Simulation summary

Formula	Symmetry	Functional	Field gradient Vzz (Sc) [×10²¹ V/m²]	Field gradient's asymmetry (Sc)	Quadrupole coupling size (Sc) [MHz]	Highest NQR line (Sc) [MHz]	Field gradient Vzz (Mn) [×10²¹ V/m²]	Field gradient's asymmetry (Mn)
ScMnFe	Imma	r²SCAN	0.84	0.81	4.44	0.886	-2.95	0.22